DFT results

tetragonal CuCd2GaSe4 (I-42m) by r²SCAN+rVV10 -> % change in a per 1% change in cell volume 0.37, percentage change in lattice constant c for a volume change of 1% 0.26
tetragonal indium(II) oxide (InO) (I4/mmm) by r2SCAN -> % change in a per 1% change in cell volume 0.34, percentage change in lattice constant c for a volume change of 1% 0.32
Ta4AlC3 MAX phase by r2SCAN -> % change in a per 1% change in cell volume 0.30, percentage change in lattice constant c for a volume change of 1% 0.40
tetragonal CuZn2AlTe4 (I-42m) by r²SCAN+rVV10 -> % change in a per 1% change in cell volume 0.34, percentage change in lattice constant c for a volume change of 1% 0.32
B27 hafnium monoboride by r2SCAN -> % change in a per 1% change in cell volume 0.31, percentage b-axis strain at 1% volumetric strain 0.28, percentage change in lattice constant c for a volume change of 1% 0.40
orthorhombic perovskite sodium nickel trifluoride by r²SCAN+U -> % change in a per 1% change in cell volume 0.24, percentage b-axis strain at 1% volumetric strain 0.35, percentage change in lattice constant c for a volume change of 1% 0.41
rhombohedral Ba2LaSbO6 (R-3) by r2SCAN -> % change in a per 1% change in cell volume 0.29, percentage change in lattice constant c for a volume change of 1% 0.41
FeB-type LaCu by r2SCAN -> % change in a per 1% change in cell volume 0.32, percentage b-axis strain at 1% volumetric strain 0.38, percentage change in lattice constant c for a volume change of 1% 0.31
TiPd2 (I4/mmm) by r2SCAN -> % change in a per 1% change in cell volume 0.32, percentage change in lattice constant c for a volume change of 1% 0.36
Ba5Sb4 (Cmce) by r²SCAN+rVV10 -> % change in a per 1% change in cell volume 0.37, percentage b-axis strain at 1% volumetric strain 0.31, percentage change in lattice constant c for a volume change of 1% 0.32
monoclinic ScHf5N6 (C2/m) by r2SCAN -> % change in a per 1% change in cell volume 0.33, percentage b-axis strain at 1% volumetric strain 0.34, percentage change in lattice constant c for a volume change of 1% 0.33
orthorhombic Rb2MnTe2 (Ibam) by r²SCAN+rVV10 -> % change in a per 1% change in cell volume 0.38, percentage b-axis strain at 1% volumetric strain 0.34, percentage change in lattice constant c for a volume change of 1% 0.28
MnSb2S4 (Pnma) by r2SCAN -> % change in a per 1% change in cell volume 0.37, percentage b-axis strain at 1% volumetric strain 0.04, percentage change in lattice constant c for a volume change of 1% 0.59
trigonal Mn4Nb2O9 (P-3c1) by r²SCAN+U -> % change in a per 1% change in cell volume 0.29, percentage change in lattice constant c for a volume change of 1% 0.42
hexagonal Hf3Cu4Ge2 (P-62m) by r2SCAN -> % change in a per 1% change in cell volume 0.35, percentage change in lattice constant c for a volume change of 1% 0.29
tetragonal HgCd3Te4 (I-42m) by r²SCAN+rVV10 -> % change in a per 1% change in cell volume 0.34, percentage change in lattice constant c for a volume change of 1% 0.33
hexagonal BaFe2Al9 (P6/mmm) by r2SCAN -> % change in a per 1% change in cell volume 0.32, percentage change in lattice constant c for a volume change of 1% 0.37
SrIrTeO6 (P312) by r2SCAN -> % change in a per 1% change in cell volume 0.15, percentage change in lattice constant c for a volume change of 1% 0.70
triclinic Bi6RuO12 (P-1) by r2SCAN -> % change in a per 1% change in cell volume 0.37, percentage b-axis strain at 1% volumetric strain 0.40, percentage change in lattice constant c for a volume change of 1% 0.28
12R-Ba4ZrRu3O12 by r2SCAN -> % change in a per 1% change in cell volume 0.36, percentage change in lattice constant c for a volume change of 1% 0.27
orthorhombic aluminium molybdate (Al2Mo3O12) (Pbcn) by r2SCAN -> % change in a per 1% change in cell volume 0.53, percentage b-axis strain at 1% volumetric strain 0.20, percentage change in lattice constant c for a volume change of 1% 0.26
rhombohedral Bi8Te9 (R-3m) by r²SCAN+rVV10 -> % change in a per 1% change in cell volume 0.17, percentage change in lattice constant c for a volume change of 1% 0.65
MoNiP2 (P63/mmc) by r2SCAN -> % change in a per 1% change in cell volume 0.36, percentage change in lattice constant c for a volume change of 1% 0.28
melilite-type dicalcium magnesium disilicate by r2SCAN -> % change in a per 1% change in cell volume 0.31, percentage change in lattice constant c for a volume change of 1% 0.39